Computed values

Q: What does r2SCAN give for LiAg2Sn in Pm-3m, cubic?
A: The volume of the conventional unit cell is 290.7 Å³ and the number of formula units Z is 4.

Q: What does r2SCAN give for NiPtAl2 in I-4m2?
A: The conventional cell volume is 105.6 Å³ and the number of atoms in the cell is 8.

Task: estimate the r2SCAN result for In4Se3 in Pmma, orthorhombic.
Answer: cell volume (14 atoms) 444.6 Å³ and volume per atom 31.76 Å³

Task: estimate the r2SCAN+SOC result for Nb8Sn3AuC4 in Imm2, orthorhombic.
Answer: volume of the conventional unit cell (Z = 2) 500.7 Å³

Q: What does r2SCAN give for AlGa3N4 in P-43m, cubic?
A: The unit cell volume is 89.43 Å³, the number of formula units Z is 1 and the volume per atom is 11.18 Å³.

Task: estimate the PBEsol result for ZrHf3Si2Ge2 in Pmm2, orthorhombic.
Answer: unit cell volume 142.9 Å³ and number of atoms in the cell 8

Task: estimate the r2SCAN result for BaSnIr2O6 in C2/m, monoclinic.
Answer: cell volume 315.8 Å³, number of formula units Z 2 and volume per atom 15.79 Å³

Q: What does PBEsol give for ZrRuFeGe in F-43m?
A: The conventional cell volume (Z = 4) is 226.1 Å³.

Task: estimate the PBEsol result for BaSe3 in P-421m.
Answer: volume of the conventional unit cell 215.4 Å³ and number of formula units Z 2

Task: estimate the PBEsol result for ScVGe in P-62m, hexagonal.
Answer: unit cell volume 151.5 Å³ and number of formula units Z 3

Task: estimate the r2SCAN result for TiTaC2 in R-3m, rhombohedral.
Answer: unit cell volume (hexagonal axes) 127.8 Å³, number of formula units Z 3 and volume per atom 10.65 Å³

Task: estimate the r2SCANh result for BaSn(BO3)2 in R-3, rhombohedral.
Answer: cell volume (hexagonal axes, Z = 3) 384.6 Å³ and volume per atom 12.82 Å³